crystal; symmetry; system; method; remark; result; lab value
CsRh2S2; I4/mmm; -; DFT-r2SCAN; the magnetic order is undecided; net magnetization 0.28 μB per atom; -
In4Te2SeS; Cm; sheet, 2 layers; PET-MAD-S 1.6+D3(BJ) (machine-learned potential); -; cleavage energy Ecl 0.31 J/m^2; -
Al4SiP2S; I-42m; -; HSE06+D3; -; net magnetization 0.00 μB per atom; -
ordered AlAs0.5Sb0.5; P-4m2; -1% biaxial strain parallel to (001); DFT-PBE; -; min. optical phonon freq. at Γ (imag. as negative) 79.94 cm^-1; -
Rb3TmU3O12; R-3m; -; DFT-r2SCAN; -; "shear modulus G 70 GPa; elastic modulus (E) 179 GPa"; -
ordered In0.25Ga0.5Al0.25Sb; Cm; -; DFT (LDA); doubtful: it includes the strain energy of another functional's geometry; mixing enthalpy with respect to Cm Ga3AlSb4 and Cm In3AlSb4 6.714 meV atom⁻¹; -
PaOs2Si2; I4/mmm; -; DFT-r2SCAN; -; "density 13.36 g/cm^3; energy relative to the most stable decomposition products -37 meV atom⁻¹; energy of cohesion 7.10 eV per atom; density of states at the Fermi level 0.51 per eV per atom"; -
rhombohedral germanium monotelluride; -; -; r2SCAN+rVV10; -; formation energy -0.04 eV per atom; formation enthalpy -33.5 kJ/mol